Computed values

DFT-LDA gives In2PAs in P3m1 a conventional cell volume of 210.0 Å³ and a number of formula units Z of 2.